DFT results

Q: What does r²SCAN give for Ca migration by the interstitial mechanism in Y2O3 in Ia-3 (bixbyite, charge +2)?
A: The migration energy (E_m) for three-dimensional transport is 1.67 eV.